First-principles data

Calculations on Li$_2$TlICl$_2$ in I-42m with mBEEF yield a directional harmonic mean hole mass ⟨1/m$_h$*⟩⁻¹ of 1.278 m0 and a ΔH$_{mix}$ relative to Li$_2$TlI$_3$ (P-4m2) and Li$_2$TlCl$_3$ (P-4m2) of -3.764 meV atom⁻¹.
With r²SCAN, we obtain for TmNiGe$_2$ in Cmcm (remark: 4f moments left out) a net spin moment of 0.0 μ_B/atom.
Calculations on TaNi4Pd in F-43m with r²SCAN yield a Ta magnetic moment of -0.07 Bohr magnetons and a Ni magnetic moment of 0.22 Bohr magnetons.
With r²SCAN, we obtain for CdGePAs in I2$_1$2$_1$2$_1$ a lowest ω$_{opt}$(Γ) (< 0 if imaginary) of 54.30 cm^-1, a direction-averaged lattice contribution to the thermal conductivity at 300 K of 8.884 W m⁻¹ K⁻¹ and an isotopically pure lattice thermal conductivity κ$_{pure}$ at 300 K, averaged over x, y and z of 9.067 W m⁻¹ K⁻¹.
Calculations on Y$_3$PtAl$_3$Si$_2$ in P-62m with r²SCAN yield a plasma energy ħω_p of 3.19 eV, a square root of the mean-square Fermi velocity of 4.24 ×10⁵ m/s, a ρ·λ of 22.8 ×10⁻¹⁶ Ω m², a ħω_p,min of 2.89 eV, a largest intraband plasma frequency of 3.33 eV and a best-axis ρλ of 21.6 ×10⁻¹⁶ Ω m².
Calculations on Ca$_8$RhAg$_2$ in C2/m with r²SCAN yield a mean Ca Bader volume of 24.3 Å3, a mean Rh Bader volume of 53.9 Å3 and a mean Ag Bader volume of 58.0 Å3.
With r²SCAN, we obtain for LaInHgS3 in Cmcm a volume of 28 A^3/atom.
With r²SCAN, we obtain for Ca2In3 in Fdd2 a n(In 5s) per atom summed over filled states of 1.3, a band center ε_5s − E$_F$ of occupied In states of -5.20 eV, a n(In 5p) per atom summed over filled states of 2.5 and a band center ε_5p − E$_F$ of occupied In states of -2.11 eV.
With strained cells' stresses (r²SCAN+rVV10), we obtain for Mg$_4$TeSe$_3$ in R3m a longitudinal modulus C$_L$ as entered in AMSET of 68 GPa.
When NaBr (Fm-3m) is measured, the surface energy is 0.178 J/m² ((001) face, extrapolated to 0 K, cleavage or contact angle). Calculations on the (110) surface of NaBr in F-43m with r²SCAN+rVV10 yield a specific surface energy of 0.2 J/m2.
With r²SCAN with HSE06 band edges, we obtain for Cr on Sn's site in Ca2TiSnSi2O10 in P-1 an emission FWHM at 300 K for hole capture in charge state -1 of 0.73 eV.
With r²SCAN+rVV10 shifted to the HSE06 gap, we obtain for Tl$_2$OsBr$_2$Cl$_4$ in C2/m a theoretical onset–gap separation (E$_{onset}$ − E$_{gap}$) of 0.10 eV, a direct absorption edge (α = 10 μm⁻¹) of 2.50 eV, an α at 589 nm (direct transitions only) of 1.9 per μm and a theoretical maximum power conversion efficiency of a 0.5 μm thick solar cell from direct absorption of 20.9 %.
With r²SCAN, we obtain for Y$_2$CoRhAl$_4$ in Amm2 an yttrium 4d density of states at the Fermi energy per eV per yttrium atom of 0.77, a cobalt 3d density of states at the Fermi energy per eV per cobalt atom of 0.95, a rhodium 4d density of states at the Fermi energy per eV per rhodium atom of 0.33 and an aluminum 3p density of states at the Fermi energy per eV per aluminum atom of 0.44.
With r²SCAN+U+rVV10, we obtain for CsTi$_2$Cl$_7$ in P2/c a theoretical direct gap E$_g$^dir of 1.94 eV.
With r²SCAN with HSE06 band edges, we obtain for a Mg self-interstitial in MgGaF$_5$ in C222$_1$ (in the growth limit that most favours this defect) (remark: further charges may be stable) a ΔH$_f$ (E$_F$ = E$_{VBM}$ + E$_g$/2) of -1.33 eV.
Calculations on CrPd$_5$S in P4/mmm with r²SCAN yield a minimum Pd–S interatomic distance of 2.45 angstrom and a minimum Cr–Pd interatomic distance of 2.78 angstrom.
With r²SCAN, we obtain for V$_3$CoNi$_4$ in I4/mmm a n(V 3d) per atom summed over filled states of 4.0, a band center ε_3d − E$_F$ of occupied V states of -2.17 eV, a n(Co 3d) per atom summed over filled states of 7.8, a band center ε_3d − E$_F$ of occupied Co states of -2.72 eV, a n(Ni 3d) per atom summed over filled states of 8.8 and a band center ε_3d − E$_F$ of occupied Ni states of -2.53 eV.
With r²SCAN+rVV10, we obtain for amorphous Al51Si49 oxynitride with 37% N (remark: a learned potential made the glass) a harmonic c$_V$ at 100 K of 0.209 J/g·K, a harmonic c$_V$ at 150 K of 0.373 J/g·K, a harmonic c$_V$ at 200 K of 0.518 J/g·K, a harmonic c$_V$ at 250 K of 0.642 J/g·K, a harmonic c$_V$ at 300 K of 0.743 J/g·K and a harmonic c$_V$ at 400 K of 0.891 J/g·K.
With r²SCAN+rVV10, we obtain for C15H12ClNO5 in P-1 a CBM effective mass of 5.20 m0.
With HSE, we obtain for InCrSnCl$_6$ in P312 a theoretical energy band gap of 2.1 eV.
Calculations on Sc$_3$MnNi$_2$ in P4/mmm with r²SCAN yield a bulk modulus B of 89 GPa.
With r²SCAN shifted to the HSE06 gap, we obtain for Y$_2$SiS$_5$ in P2$_1$/c a refractive index extrapolated to infinite wavelength of 2.51, an ε$_∞$ of 6.31, a real part of the complex refractive index at 589 nm of 2.64, a static electronic birefringence of 0.080, a Δn(589 nm) of 0.093 and an Abbe coefficient of 15.
With r²SCAN shifted to the HSE06 gap, we obtain for KPH$_2$S$_2$ in C2/c a refractive index extrapolated to infinite wavelength of 1.79, an ε$_∞$ of 3.19, a real part of the complex refractive index at 589 nm of 1.83, a static electronic birefringence of 0.253, a Δn(589 nm) of 0.281 and an Abbe coefficient of 27.
Calculations on Cr$_2$F$_5$ in C2/c with r²SCAN+U yield a formation enthalpy of -2.9 eV atom⁻¹.
Calculations on the (10-14) surface of Y2SiTe in R-3m with RPBE yield a RPBE-calculated oxygen adsorption energy ΔE_O* of -1.25 eV, a RPBE-calculated sulfur adsorption energy ΔE_S* of -1.72 eV and a ΔE_O* − ΔE_S* (RPBE) of 0.471 eV.
With G₀W₀@r²SCAN (with r²SCAN's spin-orbit coupling added), we obtain for HgTaF$_6$ in P-1 a theoretical minimum direct band gap (G0W0+SOC) of 6.61 eV and a theoretical difference between the direct and fundamental band gaps (G0W0+SOC) of 0.07 eV.
Calculations on Ba4RhIr2O10 in Cmc21 with r²SCAN yield a width of the fully spin-polarized energy window below the VBM of 0.06 eV and an opposite-spin CBM relative to the overall CBM of 0.37 eV.
Calculations on LaHfGe in I4/mmm with r²SCAN yield a lanthanum 5d density of states at the Fermi energy per eV per lanthanum atom of 0.51, a lanthanum 4f density of states at the Fermi energy per eV per lanthanum atom of 0.049, a hafnium 5d density of states at the Fermi energy per eV per hafnium atom of 0.78, a germanium 4s density of states at the Fermi energy per eV per germanium atom of 0.006 and a germanium 4p density of states at the Fermi energy per eV per germanium atom of 0.12.
With r²SCAN, we obtain for CaZr$_3$N$_4$ in P6$_3$/mmc a bulk modulus B of 211 GPa.
With r²SCAN, we obtain for Gd3GaO6 in Cmc21 (at 300 K) a median mean free path of heat carriers of 65 nm, a median speed of heat-carrying phonons of 2.6 km/s and a median lifetime of the phonons responsible for heat conduction of 19 ps.
Calculations on AgI in P-3m1 with rVV10 yield a lowest ω$_{opt}$(Γ) (< 0 if imaginary) of 31.88 cm^-1.
With r²SCAN with HSE06 band edges, we obtain for Cr on Hf's site in CaBi2HfO6 in R3 (remark: further charges may be stable) a zero-phonon energy for electron capture at a centre of charge 0 of 2.69 eV, a structural relaxation energy after a defect of charge 0 captures an electron of 1.15 eV, a mean energy of the phonons coupled to electron capture by a center of charge 0 of 64 meV, a lower limit of the Huang-Rhys parameter for electron capture at q = 0 of 18.0, a classical electron capture barrier ΔE$_b$ (initial charge 0) of 0.52 eV and a vertical emission energy for radiative electron capture by the 0 state of 1.54 eV.